Simulation summary

Calculations on monoclinic Ge3As2P (space group C2/m) with r²SCAN+rVV10, harmonic, at constant volume yield a harmonic heat capacity CV at 298 K (r2SCAN) of 136.8 J/(mol K).
Calculations on tetragonal VNi5P (space group P4/mmm) with PBEsol+DMFT yield a Sommerfeld constant of 41.587 mJ/(mol K²).
Calculations on BaCu5In (space group I-4m2) with DFT (r2SCAN) yield a distance to the convex hull of 204 meV/atom, a cohesive energy of 3.38 eV/atom, a density of states at the Fermi level of 0.32 per eV per atom, a band-structure Sommerfeld coefficient γ_band of 5.32 mJ/(mol K²) and a density of 7.84 g/cc.
With PBEsol+DMFT at 600 K with a fixed double counting, we obtain for shandite Ni3Sn2S2 a DMFT magnetic-ion character of the band-edge states (lesser of the two edge values, 0 if there is no gap or a broad band defines it) of 0.00 % and an electronic heat capacity coefficient by DMFT of 8.26 mJ/(mol K²).
With r²SCAN+U+rVV10, we obtain for monoclinic NaPbCu2Br6 (space group C2/c) a distance to the convex hull of 63 meV/atom, a density of states at the Fermi level of 0.21 per eV per atom, a band-structure Sommerfeld coefficient γ_band of 5.0 mJ/(mol K²), a density of 4.77 g/cc and a ΔHf (incl. SOC) of -0.824 eV/atom.
With PBEsol+DMFT, we obtain for the (100) face of tetragonal Sc3Pd2 (space group P4/mbm) (3.6 Å thick film) a Sommerfeld constant of 14.895 mJ/(mol K²).
With PBEsol+DMFT, we obtain for orthorhombic Ta6NbWC4N4 (space group Fmm2) a Sommerfeld constant of 16.08 mJ/(mol K²).
With DFT (r2SCAN), we obtain for rhombohedral ScAuO2 (space group R-3m) a lowest Γ-point phonon frequency excluding acoustic modes (imaginary reported as negative) of 112.4 1/cm, a linear thermal expansion coefficient perpendicular to the c axis at room temperature of 8.427 ppm/K, a linear thermal expansion coefficient parallel to the c axis at room temperature of -0.286 ppm/K, a Cp (300 K) of 80.32 J/(mol K) and a S(298.15 K) of 96.24 J/(mol K).
Calculations on trigonal Cs3Ca2MgCl9 (space group P-3m1) with r²SCAN+rVV10 yield a CV at 50 K of 166 J/(mol K), a CV at 100 K of 268 J/(mol K), a CV at 200 K of 338 J/(mol K), a CV at 298 K of 357 J/(mol K), a CV at 600 K of 369 J/(mol K) and a CV at 1000 K of 372 J/(mol K).
Calculations on tetragonal Tb2MgPd2 (space group P4/mbm) with DFT (r2SCAN) yield a distance to the convex hull of 0.0 meV/atom, a density of states at the Fermi level of 0.70 per eV per atom, a band-structure Sommerfeld coefficient γ_band of 8.30 mJ/(mol K²) and a density of 8.30 g/cc.
Calculations on trigonal RbK2Br3 (space group P-3m1) with r²SCAN+rVV10 yield a vibrational entropy S_vib at T = 50 K of 59.4 J/(mol K), a vibrational entropy S_vib at T = 100 K of 137.4 J/(mol K), a vibrational entropy S_vib at T = 200 K of 232.8 J/(mol K), a vibrational entropy S_vib at T = 298 K of 291.0 J/(mol K), a vibrational entropy S_vib at T = 600 K of 394.8 J/(mol K) and a vibrational entropy S_vib at T = 1000 K of 471.0 J/(mol K).
Calculations on orthorhombic Ca3Zn2 (space group Immm) with DFT (r2SCAN) yield a distance to the convex hull of 26 meV/atom, a cohesive energy of 2.02 eV/atom, a density of states at the Fermi level of 0.75 per eV per atom, a band-structure Sommerfeld coefficient γ_band of 8.90 mJ/(mol K²) and a density of 2.96 g/cc.
Calculations on orthorhombic Ti4AlN2O (space group Amm2) with PBEsol+DMFT yield a Sommerfeld constant of 12.088 mJ/(mol K²).
Calculations on monoclinic Rb2TlPa3Se8 (space group Cm) with r²SCAN+rVV10 yield a distance to the convex hull of 105 meV/atom, a cohesive energy of 4.72 eV/atom, a density of states at the Fermi level of 0.34 per eV per atom, a band-structure Sommerfeld coefficient γ_band of 11.2 mJ/(mol K²), a density of 5.77 g/cc and a ΔHf (incl. SOC) of -1.419 eV/atom.
Calculations on tetragonal Rh5Pt (space group P4/mmm) with DFT (r2SCAN) yield a distance to the convex hull of 7 meV/atom, a cohesive energy of 5.49 eV/atom, a density of states at the Fermi level of 1.36 per eV per atom, a band-structure Sommerfeld coefficient γ_band of 19.26 mJ/(mol K²), a density of 14.05 g/cc and a ΔHf (incl. SOC) of -0.012 eV/atom.
With DFT (r2SCAN), we obtain for rhombohedral LaYCo6 (space group R3m) a distance to the convex hull of 82 meV/atom, a cohesive energy of 4.56 eV/atom, a density of states at the Fermi level of 0.82 per eV per atom, a band-structure Sommerfeld coefficient γ_band of 15.44 mJ/(mol K²) and a density of 7.91 g/cc.
Calculations on tetragonal MnRh4CuIn2 (space group P4/mmm) with DFT (r2SCAN) yield a distance to the convex hull of 30 meV/atom, a cohesive energy of 4.59 eV/atom, a density of states at the Fermi level of 0.57 per eV per atom, a band-structure Sommerfeld coefficient γ_band of 10.64 mJ/(mol K²) and a density of 10.56 g/cc.
Calculations on amorphous In37Hf25Ga20Zn18 oxide with r²SCAN+rVV10 (remark: a learned potential made the glass) yield a phonon contribution to the entropy at room temperature of 2.61 k_B per atom and a ZPE of 63.5 meV/atom.
Calculations on Ga4PAs2Sb (space group R3m) with DFT-PBEsol yield a lowest Γ-point phonon frequency excluding acoustic modes (imaginary reported as negative) of 39.81 1/cm, an average linear thermal expansion coefficient at room temperature of 6.383 ppm/K, a linear thermal expansion coefficient perpendicular to the c axis at room temperature of 6.640 ppm/K, a linear thermal expansion coefficient parallel to the c axis at room temperature of 5.867 ppm/K, an average Grüneisen parameter at room temperature of 0.769 and a Cp (300 K) of 185.92 J/(mol K).
With PET-OMAD-S (machine-learned potential), we obtain for orthorhombic Sn2GeSiO8 (space group Cmmm) a lowest Γ-point phonon frequency excluding acoustic modes (imaginary reported as negative) of 107.2 1/cm, an average linear thermal expansion coefficient at room temperature of 4.659 ppm/K, an average Grüneisen parameter at room temperature of 1.072, a Cp (300 K) of 212.9 J/(mol K) and a S(298.15 K) of 183.2 J/(mol K).
Calculations on tetragonal CaHfSb (space group P4/nmm) with r²SCAN+rVV10 yield a distance to the convex hull of 75 meV/atom, a cohesive energy of 4.70 eV/atom, a density of states at the Fermi level of 0.29 per eV per atom, a band-structure Sommerfeld coefficient γ_band of 2.04 mJ/(mol K²), a density of 7.29 g/cc and a ΔHf (incl. SOC) of -0.801 eV/atom.
Calculations on BaNb4O5F (space group P4/mmm) with DFT (r2SCAN) yield a distance to the convex hull of 45 meV/atom, a cohesive energy of 6.57 eV/atom, a density of states at the Fermi level of 0.18 per eV per atom, a band-structure Sommerfeld coefficient γ_band of 4.6 mJ/(mol K²) and a density of 6.89 g/cc.
With DFT-PBEsol, we obtain for cubic Ti2RuRh (space group Fm-3m) a lowest Γ-point phonon frequency excluding acoustic modes (imaginary reported as negative) of 178.2 1/cm, an average linear thermal expansion coefficient at room temperature of 8.258 ppm/K, an average Grüneisen parameter at room temperature of 1.972, a Cp (300 K) of 96.68 J/(mol K) and a S(298.15 K) of 123.56 J/(mol K).
Calculations on Nb2Co4AlGa (space group P4/mmm) (P4/mmm order with 67% unlike pairs) with PBEsol+DMFT yield a Sommerfeld constant of 36.632 mJ/(mol K²).
Calculations on amorphous Sn60Zn33Al7 oxide with r²SCAN+rVV10 (remark: a learned potential made the glass) yield a phonon contribution to the entropy at room temperature of 2.42 k_B per atom and a ZPE of 67.4 meV/atom.
With PBEsol+DMFT, we obtain for Ti4Ru5Al (space group P4/mmm) a Sommerfeld constant of 7.49 mJ/(mol K²).
With DFT-PBEsol, we obtain for cubic ZrGe (space group Fm-3m) an average linear thermal expansion coefficient at room temperature of 7.727 ppm/K, an average Grüneisen parameter at room temperature of 1.417, a Cp (300 K) of 47.46 J/(mol K) and a S(298.15 K) of 61.76 J/(mol K).
With DFT (r2SCAN), we obtain for monoclinic Ce2UTaN6 (space group P2_1/c) a distance to the convex hull of 35 meV/atom, a cohesive energy of 6.59 eV/atom, a density of states at the Fermi level of 0.52 per eV per atom, a band-structure Sommerfeld coefficient γ_band of 12.3 mJ/(mol K²), a density of 9.53 g/cc and a ΔHf (incl. SOC) of -1.602 eV/atom.
Calculations on orthorhombic CaPtO3 (space group Cmcm) (element: Ca) with r²SCAN, harmonic yield an edge wavenumber ratio ν_high/ν_low for the first gap in the r2SCAN lattice vibration spectrum (1 in the absence of a gap) of 1, a DFT-r2SCAN zero point energy of 68.9 meV/atom, a harmonic vibrational entropy at 298 K from r2SCAN of 88.5 J/(mol K), an average vibrational frequency of Ca (r2SCAN) of 231 1/cm, a r²SCAN average force constant of calcium of 140 N/m and a r2SCAN rms vibrational amplitude of Ca per Cartesian direction at 0 K of 0.0452 angstrom.
Experimentally, CaMoO4 (I41/a) has a Grüneisen parameter of 0.884 (293 K, Hill average from single-crystal elastic constants), a heat capacity of 117.04 J/(mol K) (298 K) and a standard entropy of 122.6 J/(mol K) (single crystal, 298 K). Experimentally, CaMoO4 (scheelite, I41/a) has a linear thermal expansion coefficient of 15.9 10⁻⁶/K (polycrystal, 298 to 1123 K, dilatometry). Calculations on CaMoO4 (space group I41/amd) with DFT (r2SCAN) yield an average linear thermal expansion coefficient at room temperature of 7.239 ppm/K, an average Grüneisen parameter at room temperature of 0.826, a Cp (300 K) of 114.24 J/(mol K) and a S(298.15 K) of 132.30 J/(mol K).
With DFT (r2SCAN), we obtain for tetragonal La2Au3Al4Ge (space group P-4m2) a distance to the convex hull of 0.0 meV/atom, a cohesive energy of 4.42 eV/atom, a density of states at the Fermi level of 0.34 per eV per atom, a band-structure Sommerfeld coefficient γ_band of 8.0 mJ/(mol K²), a density of 8.42 g/cc and a ΔHf (incl. SOC) of -0.814 eV/atom.
With PBEsol+DMFT, we obtain for trigonal MgScTi (space group P3m1) a Sommerfeld constant of 7.701 mJ/(mol K²).